{"formula": "orthorhombic La2O4SeSi", "sg": "Pbcm", "case": "H_i center, in the growth limit that most favours this defect", "xc": "r2SCAN with HSE06 band edges", "remark": "further charges may be stable", "ΔEf(q = +1) with the Fermi energy at the VBM [eV]": 0.05, "ΔEf(q = 0) with the Fermi energy at the VBM [eV]": 2.71, "ΔEf(q = -1) with the Fermi energy at the VBM [eV]": 3.76}
{"formula": "triclinic Cd4Mg2SSe5", "sg": "P1", "xc": "HSE06", "effective mass of electrons [m0]": 0.16}
{"formula": "LiInCr4S8", "sg": "F-43m", "xc": "r2SCAN", "effective mass of electrons [m0]": 0.31}
{"formula": "rhombohedral Ge2Ir7La3", "sg": "R-3m", "xc": "r2SCAN", "bulk elastic modulus [GPa]": 186}
{"formula": "Sc2NiIn", "sg": "P4/mmm", "xc": "AM05", "ΔHf [eV atom⁻¹]": -0.49}
{"formula": "monoclinic Cr2S4V", "sg": "C2/m", "xc": "r2SCAN", "mean phonon frequency ⟨ω⟩ for Cr atoms [cm^-1]": 227, "mean phonon frequency ⟨ω⟩ for V atoms [cm^-1]": 203, "mean phonon frequency ⟨ω⟩ for S atoms [cm^-1]": 279}
{"formula": "In0.125Al0.875As0.125Sb0.875–aluminum antimonide heterointerface on InAs(001)", "xc": "HSE06 + spin-orbit coupling", "conduction band step from In0.125Al0.875As0.125Sb0.875 to AlSb [eV]": -0.003, "valence band step from AlSb to In0.125Al0.875As0.125Sb0.875 [eV]": 0.014, "calculated bandgap of In0.125Al0.875As0.125Sb0.875 [eV]": 1.408, "calculated bandgap of AlSb [eV]": 1.419}
{"formula": "orthorhombic N2O3Ti3", "sg": "Cmc2_1", "case": "evaluated at temperature T = 300 K", "xc": "r2SCAN", "single-grain lattice thermal conductivity κl (a axis, 100 nm grain) [W/(m·K)]": 6.0, "intragranular κ_lat along the b axis (grain size 100 nm) [W/(m·K)]": 4.4, "c-axis lattice thermal conductivity of a single 100 nm grain [W/(m·K)]": 5.1}
{"formula": "tetragonal Al2Pd5Ta", "sg": "I4/mmm", "xc": "r2SCAN", "small-sphere absorption in water over the 400–700 nm range [μm²/μm³]": 9.2, "small-sphere absorption in water over the 700–1350 nm range [μm²/μm³]": 4.3}
{"formula": "KTlOsF6", "sg": "C2", "xc": "r2SCAN", "osmium site moment [μB]": 1.00}
{"formula": "stibnite Sb2S3", "sg": "Pnma", "case": "Al on Sb's site, site 4c at 0.35 0.25 0.97", "xc": "r2SCAN+rVV10 with HSE06 band edges", "remark": "further charges may be stable", "PL band width W(300 K) for hole capture by the -2 state [eV]": 0.45}
{"formula": "L12 AuCu3", "case": "(221) slab", "xc": "r2SCAN", "workfunction [eV]": 4.69}